{"compound": "Pd₃Pt₅Ag", "space_group": "Imm2", "method": "PBEsol", "bulk modulus K [GPa]": 239}